Simulation summary

inverse spinel magnesium gallate (Imma, #74), Vac(O), Wyckoff position 8i (0.24, 0.25, 0.0), at the chemical potential limit that most favours the defect | r²SCAN with HSE06 band edges (remark: further charges may be stable) | formation energy with Fermi level in mid gap: 0.56 eV
Cu2 Hg1 S1 Si1 Te3 (Cm, #8), F(Te), lattice site 2a (0.64 0 0.19), growth environment most favourable for its incorporation | r²SCAN+rVV10 with HSE06 band edges (remark: further charges may be stable) | formation energy with Fermi level in mid gap: 1.37 eV